First-principles data

| formula | method | remark | density [g/cm³] | Young's modulus [GPa] | mean coordination | mean bond length [Å] | formation energy [eV/atom] |
|---|---|---|---|---|---|---|---|
| amorphous Se-Ge-S-P (21 at.% Ge, 8 at.% S and 6 at.% P, balance Se) | r2SCAN+rVV10 | a learned potential made the glass | 3.926 | 14.103 | 2.483 | 2.345 | -0.130 |